Ag2UO2F4 (C2/m) by r²SCAN -> effective mass of electrons 33.00 m_0
tetragonal Li₂RbF₃ (No. 139) by HSE06 -> effective mass of electrons 0.56 m_0
tetragonal AcLaO₂Se (No. 107) by r²SCAN -> effective mass of electrons 0.72 m_0
PdS6Br2 (P-1) by r²SCAN+rVV10 -> effective mass of electrons 1.40 m_0
orthorhombic MgBaS₂ (No. 62) by TASK -> effective mass of electrons 0.51 m_0
rhombohedral RhK₂Te₃O₁₂ (No. 166) by r²SCAN -> effective mass of electrons 9.30 m_0
CsCeTiS4 (P21/m) by r²SCAN+rVV10 -> effective mass of electrons 31.00 m_0
rhombohedral LiK₂P (No. 160) by HSE06 (remark: doubtful: it relaxed to a cell whose proportions differ from the given one's by over 8%) -> effective mass of electrons 0.19 m_0
rhombohedral In₄CdP₄Se (No. 160) by PBEsol -> effective mass of electrons 0.04 m_0
KHgAuS2 (P2/c) by r²SCAN+rVV10 -> effective mass of electrons 0.74 m_0
rhombohedral Al₆Ge₅ (No. 167) by r²SCAN -> effective mass of electrons 0.26 m_0
monoclinic Mo₄Se₂STe₅ (No. 8) by r²SCAN+rVV10 -> effective mass of electrons 0.88 m_0
Ga2In2PAs3 (Pmm2) by HSE06 -> effective mass of electrons 0.05 m_0
tetragonal CaLiN (No. 131) by PBEsol -> effective mass of electrons 0.28 m_0
33R-SiC (R3m) by r²SCAN -> effective mass of electrons 0.47 m_0 [observed: SiC (phase not stated): electron mass 0.6 m_e]
tetragonal Al₃AgP₂Se₂ (No. 115), in the AgAl₃As₂Se₂ lattice by r²SCAN+D4 -> effective mass of electrons 0.42 m_0